Computed values

ZrPdAuGa [F-43m]; r²SCAN; plasma frequency ωp: 5.10 eV; vF,rms: 6.69 ×10⁵ m/s; interconnect figure of merit ρλ: 13.0 ×10⁻¹⁶ Ω m²
B19 TiPt; r2SCAN+rVV10 (remark: in its own antiferromagnetic order); magnetic moment: 0.00 μB per atom